L21 AlCo<sub>2</sub>Mn
functional: DFT-PBEsol
net magnetic moment per f.u.: 4.01 μB